{"compound": "ordered Mg0.25Hg0.25Zn0.5Se0.25S0.75", "space_group": "#8", "method": "HSE06", "volume of the unit cell (16 atoms) [Å³]": 366.1}
{"compound": "FIn2Li3Se4", "space_group": "#166", "method": "r2SCAN", "cell volume V (hexagonal axes, Z = 3) [Å³]": 650.7}
{"compound": "MnGa2AlO6", "space_group": "P-1", "method": "HSE06", "unit cell volume [Å³]": 207.4, "number of formula units Z": 2, "volume per atom [Å³]": 10.37}
{"compound": "CrN2Nb", "space_group": "#8", "method": "r2SCAN", "volume of the conventional unit cell [Å³]": 79.17, "number of atoms in the cell": 8}
{"compound": "GeSi9Sn2", "space_group": "#156", "method": "AM05", "cell volume V [Å³]": 268.8, "number of formula units Z": 1}
{"compound": "Fr3H5Mg", "space_group": "#140", "method": "r2SCAN+rVV10", "unit cell volume [Å³]": 898.2, "number of formula units Z": 4, "volume per atom [Å³]": 24.95}
{"compound": "Ba2O6SnZr", "space_group": "#225", "method": "PBEsol", "volume of the conventional unit cell (Z = 4) [Å³]": 572.0}
{"compound": "GeO5Zn3", "space_group": "#14", "method": "r2SCAN", "unit cell volume (Z = 4) [Å³]": 433.4, "volume per atom [Å³]": 12.04}
{"compound": "LaPd4Au", "space_group": "F-43m", "method": "r2SCAN", "unit-cell volume (24 atoms) [Å³]": 439.2}
{"compound": "CdMnO2", "space_group": "C2/m", "method": "PET-OMat-S (machine-learned potential)", "remark": "doubtful", "volume of the unit cell [Å³]": 100.5, "number of atoms in the cell": 8, "volume per atom [Å³]": 12.56}
{"compound": "O3ScTi", "space_group": "#148", "method": "r2SCAN+U", "conventional cell volume (hexagonal axes, Z = 6) [Å³]": 336.3}
{"compound": "Ge2LaNi2Ta", "space_group": "#164", "method": "HSE06", "unit cell volume [Å³]": 105.7, "number of atoms in the cell": 6, "volume per atom [Å³]": 17.61}
{"compound": "BeTe2Zn", "space_group": "#122", "method": "r2SCAN+rVV10", "volume of the conventional unit cell (Z = 4) [Å³]": 401.1}
{"compound": "ordered HgSi0.25Ge0.75Te", "space_group": "#156", "method": "LDA", "cell volume [Å³]": 297.0, "number of atoms in the cell": 12, "volume per atom [Å³]": 24.75}
{"compound": "NbO5Ta", "space_group": "#11", "method": "PBE", "unit cell volume [Å³]": 197.4, "number of formula units Z": 2}
{"compound": "NaNbO2", "space_group": "#194", "method": "r2SCAN+rVV10", "volume of the conventional unit cell (8 atoms) [Å³]": 86.32}
{"compound": "Na2O7SrV2", "space_group": "#139", "method": "PBE+U", "unit-cell volume (24 atoms) [Å³]": 290.2}
{"compound": "ytterbium(II) chloride (YbCl2)", "space_group": "#61", "method": "r2SCAN0", "unit cell volume [Å³]": 611.0, "number of atoms in the cell": 24}
{"compound": "HfSbSiSe6", "space_group": "P21/c", "method": "r2SCAN+rVV10", "cell volume [Å³]": 1879, "number of formula units Z": 8, "volume per atom [Å³]": 26.10}
{"compound": "RuPt2Ni", "space_group": "P4/mmm", "method": "PBE", "cell volume V [Å³]": 56.19, "number of formula units Z": 1, "volume per atom [Å³]": 14.05}
{"compound": "BeCdSSe", "space_group": "#156", "method": "r2SCAN", "volume of the unit cell [Å³]": 84.10, "number of formula units Z": 1}
{"compound": "AsPrTeTh", "space_group": "#160", "method": "r2SCAN+rVV10", "volume of the conventional unit cell (hexagonal axes) [Å³]": 356.9, "number of atoms in the cell": 12, "volume per atom [Å³]": 29.74}
{"compound": "GaInN2", "space_group": "#8", "method": "PBEsol", "volume of the conventional unit cell [Å³]": 213.2, "number of formula units Z": 4, "volume per atom [Å³]": 13.33}
{"compound": "LaCu2BiO2S2", "space_group": "Cmm2", "method": "PBEsol", "volume of the unit cell (Z = 6) [Å³]": 767.7, "volume per atom [Å³]": 15.99}
{"compound": "2H-tungsten ditelluride", "method": "r2SCAN+rVV10", "cell volume [Å³]": 158.8, "number of atoms in the cell": 6, "volume per atom [Å³]": 26.46}
{"compound": "AlGaPSb", "space_group": "#160", "method": "LDA", "cell volume V (hexagonal axes) [Å³]": 284.9, "number of formula units Z": 3}
{"compound": "Mo2NbSi2V3", "space_group": "#25", "method": "HISS", "volume of the conventional unit cell [Å³]": 110.1, "number of formula units Z": 1, "volume per atom [Å³]": 13.76}
{"compound": "NaTaWN4", "space_group": "I-4", "method": "r2SCAN", "cell volume (14 atoms) [Å³]": 249.2}
{"compound": "H7MgTi8", "space_group": "#164", "method": "PBE", "unit cell volume (16 atoms) [Å³]": 167.5}
{"compound": "Au3Rb3Sb2", "space_group": "#166", "method": "PET-MAD-S 1.6 (machine-learned potential)", "cell volume V (hexagonal axes, Z = 3) [Å³]": 796.1}
{"compound": "ordered Cd0.75Zn0.25S", "space_group": "#65", "method": "PET-MAD-S 1.6 (machine-learned potential)", "unit cell volume [Å³]": 311.7, "number of atoms in the cell": 16}
{"compound": "Cd2InKSe4", "space_group": "#121", "method": "r2SCAN+D3(BJ)-ATM", "remark": "doubtful: it relaxed to a cell whose proportions differ from the given one's by over 8%", "unit cell volume (Z = 2) [Å³]": 472.7, "volume per atom [Å³]": 29.55}